Simulation summary

fluorite-type CuAl2 (Fm-3m) / r²SCAN / magnetic moment: 0.0 μB/atom
SrNbO3 (Im-3) / r²SCAN / magnetic moment: 0.0 μB/atom
Li3MgNpO6 (C2) / r²SCAN / magnetic moment: 0.0 μB/atom
CsScF4 (P4/mmm) / r2SCAN+rVV10 / magnetic moment: 0.0 μB/atom